Computed values

| compound | space group | system | functional | remark | result |
|---|---|---|---|---|---|
| NaSbTe<sub>2</sub> | P1 | P1 ordering, 58% unlike pairs | GGA-PBEsol | - | formation energy per atom -0.41 eV/atom |
| SnCdCu<sub>2</sub>Se<sub>2</sub>S<sub>2</sub> | C2 | hole carriers | r2SCAN with spin–orbit coupling | The undoped crystal's own electrons and holes change the coefficient by 10 μV/K or more up to 10¹⁹ per cm³ at 300 K, up to 10²⁰ at 600 K and up to 10²⁰ at 900 K, and the second set's often at heavier doping and lower temperature too. Those values, of which some even have their sign reversed, hang on the gap, and on giving electrons and holes the same relaxation time. r2SCAN usually makes a gap too narrow. HSE06 gives these bands a gap of 0.83 eV | Seebeck coefficient α for a doping density of 1e+18/cm³ at 900 K -58 uV/K; Seebeck coefficient α for a doping density of 1e+19/cm³ at 900 K -9 uV/K; Seebeck coefficient α for a doping density of 1e+20/cm³ at 900 K 264 uV/K; Seebeck coefficient α for a doping density of 1e+21/cm³ at 900 K 164 uV/K |
| Nb<sub>2</sub>Ta<sub>2</sub>BaO<sub>6</sub> | P4/mmm | - | r2SCAN meta-GGA | - | ρλ along the worst axis 27.4 ×10⁻¹⁶ Ω m² |
| C<sub>4</sub>H<sub>7</sub>N<sub>8</sub>NaO<sub>3</sub> | P-1 | electron carriers | HSE06 with spin–orbit coupling | - | maximum PF/τ at 300 K 7.9 ×10¹⁰ W/(m K² s); maximum PF/τ at 600 K 11 ×10¹⁰ W/(m K² s); maximum PF/τ at 900 K 12 ×10¹⁰ W/(m K² s) |